Calculated properties

Formula	Symmetry	Method	HSE06 spin splitting at the conduction band minimum [meV]	CBM k-linear spin-splitting strength (HSE06+SOC) [eV Å]	Rashba character of the spin texture around the conduction band minimum in HSE06 [%]	Fraction of the CBM spin texture along a single axis (HSE06) [%]	HSE06 overall share of conduction-band-edge spins along a single axis [%]	ΔE_valley (VBM, HSE06) [meV]
SnGe7Te8	R3m	HSE06 with spin-orbit coupling	1	0.12	100	50	50	0.000